First-principles data

compound	symmetry	method	remark	result
La12Si6Bi	No. 204	DFT (r2SCAN)	-	Curie Weiss temperature 58 K
K2MnRh2S6	No. 12	DFT (r2SCAN)	-	Curie Weiss temperature -15 K
BiCrGeO6	No. 102	r2SCAN+U	-	Curie Weiss temperature -40 K
Co2MnO6	No. 2	r2SCAN+U+rVV10	-	Curie Weiss temperature 43 K
Na4CrIr3S8	R-3m	DFT (r2SCAN)	-	Curie Weiss temperature -62 K
CaVTeO6	No. 163	DFT (r2SCAN)	-	Curie Weiss temperature -21 K
BaV13O18	P1	DFT (r2SCAN)	-	Curie Weiss temperature -669 K
Y3ScAg2	No. 123	DFT (r2SCAN)	With all its spins parallel, the crystal lies 25 meV per spin above this order in r2SCAN, which is far more than in the model. So its spins don't follow the model, and none of these values can be relied on	Curie Weiss temperature 601 K; magnon bandwidth 361 meV
BaCrP2O7	No. 2	r2SCAN+U	-	Curie Weiss temperature -3.4 K
Li2CoSnS4	No. 7	DFT (r2SCAN)	-	Curie Weiss temperature -5.8 K
CaMnGe2O7	No. 5	r2SCAN+U	-	Curie Weiss temperature 8.3 K
GaAlCrF6	C2	r2SCAN+U	-	Curie Weiss temperature 0.42 K
BaSrCoO4	No. 11	r2SCAN+U	-	Curie Weiss temperature -45 K
TlMgRuF6	Cm	DFT (r2SCAN)	-	Curie Weiss temperature 9.9 K
MnTa2S6	No. 12	DFT (r2SCAN)	With all its spins parallel, the crystal lies 29 meV per spin above this order in r2SCAN+rVV10, which is far less than in the model. So its spins don't follow the model, and none of these values can be relied on	Curie Weiss temperature -422 K
CoFeCrO4	No. 91	DFT (r2SCAN)	-	Curie Weiss temperature -476 K